First-principles data

AgSeO3 in P-1 by r2SCAN+rVV10 → me* at 10° from [01−1] 1.4 m_e, me* at 25° from [011] 3.3 m_e, me* at 21° from a 34 m_e
RbTl2VCl5 in Immm by r2SCAN+U+rVV10 → electron effective mass along [100] 1.4 m_e, electron effective mass along b 2.3 m_e, conduction-band effective mass along c 2.3 m_e
Li2PbNiO4 in Imma by r2SCAN+U → electron effective mass along b 0.43 m_e, electron effective mass along [100] 0.46 m_e, conduction-band effective mass along c 0.48 m_e
Sr2MgRhO5 in Cmc21 by DFT-r2SCAN → electron effective mass along [100] 1.3 m_e, electron effective mass along b 6.2 m_e, conduction-band effective mass along c 10 m_e
LiAg5F8 in C2 by DFT-r2SCAN → electron effective mass me* at 18° from c 5.1 m_e, electron effective mass along b 14 m_e, mn* at 18° to the bc-plane normal 15 m_e
CdC4N2H4Cl2 in C2/m by r2SCAN+rVV10 → mn* at 17° to the bc-plane normal 1.2 m_e, electron effective mass along b 2.8 m_e, electron effective mass me* at 17° from c 2.9 m_e
Na3POS3 in Cmc21 by DFT-r2SCAN → electron effective mass along b 0.46 m_e, electron effective mass along [100] 0.47 m_e, conduction-band effective mass along c 2.2 m_e
NiSbO(PO4)2 in Pnma by r2SCAN+U → electron effective mass along b 3.7 m_e, electron effective mass along [100] 5.2 m_e, conduction-band effective mass along c 5.6 m_e